r²SCAN+rVV10 gives monoclinic Ca3Mg5F16 (P2/c, no. 13) a bulk modulus of 96 GPa.